[DFT (r2SCAN)] PdPt6Ge (space group Fmmm): volume per atom = 15.2 Å3/atom
[MACE-MPA-0 (machine-learned potential)] SrAg2Te2 (space group C2/c): volume per atom = 31.7 Å3/atom